First-principles data

Ca2Ge3O8 (C2/m), holes | r²SCAN+SOC | Seebeck coefficient at 900 K (doping 1e+18 per cm³): 850 μV/K | Seebeck coefficient at 900 K (doping 1e+19 per cm³): 652 μV/K | Seebeck coefficient at 900 K (doping 1e+20 per cm³): 453 μV/K | Seebeck coefficient at 900 K (doping 1e+21 per cm³): 254 μV/K
tetragonal Sc6InGa (P4/mmm, No. 123) | DFT-r2SCAN | site moments (In): -0.07 μB | site moments (Ga): -0.09 μB
triclinic RbNbO3, p-type conduction | HSE06+SOC | Seebeck coefficient at 600 K (doping 1e+18 per cm³): 733 μV/K | Seebeck coefficient at 600 K (doping 1e+19 per cm³): 534 μV/K | Seebeck coefficient at 600 K (doping 1e+20 per cm³): 335 μV/K | Seebeck coefficient at 600 K (doping 1e+21 per cm³): 133 μV/K
amorphous Zn22.1Hf7.1Sn6.7In5.8O58.3 | DFT-r2SCAN (remark: a learned potential made the glass) | static dielectric constant: 16.137
orthorhombic SrYPt2 (Pmn21, No. 31) | DFT-r2SCAN | interband ε2 (0.5 eV): 38 | interband ε2 (0.75 eV): 22 | interband ε2 (1 eV): 25 | interband ε2 (1.25 eV): 17 | interband ε2 (1.5 eV): 19 | interband ε2 (2 eV): 18
rhombohedral LaMg2Au4In (R-3m, No. 166) | DFT-r2SCAN | states at the Fermi level per eV per atom of its element (La 5d): 1.11 | states at the Fermi level per eV per atom of its element (La 4f): 0.087 | states at the Fermi level per eV per atom of its element (Au 5d): 0.070 | states at the Fermi level per eV per atom of its element (In 5s): 0.092 | states at the Fermi level per eV per atom of its element (In 5p): 0.64
monoclinic Bi3SbTe6 (P21/m, No. 11) | r²SCAN+rVV10 | elastic constant (C46): 5.0 GPa
LiGaCl4 (P21/c), holes | r²SCAN+SOC (remark: The holes are so heavy that they may hop rather than move in bands, which the calculation assumes) | Seebeck coefficient at 600 K (doping 1e+18 per cm³): 814 μV/K | Seebeck coefficient at 600 K (doping 1e+19 per cm³): 615 μV/K | Seebeck coefficient at 600 K (doping 1e+20 per cm³): 417 μV/K | Seebeck coefficient at 600 K (doping 1e+21 per cm³): 222 μV/K
hexagonal Ti (P63/mmc, No. 194), interstitial nitrogen (N_i) diffusion, hcp | DFT-r2SCAN | migration barrier (in all three dimensions): 2.50 eV
trigonal Ca2Au3Zn6 (P31m, No. 157), neutral vacant calcium site, 33-atom supercell, referenced to the pure elements | DFT-HSE06 (remark: doubtful: it includes the strain energy of another functional's geometry) | formation energy: 3.05 eV
Sc2Pd8P (Immm) | DFT-r2SCAN | colour CIELAB (L*): 76 | colour CIELAB (a*): -1 | colour CIELAB (b*): 1 | colour CIELAB (C*): 1
rhombohedral GaSF (R3m, No. 160), 2D slab, N = 4 layers | r²SCAN+D3(BJ) | cleavage energy: 1.10 J/m²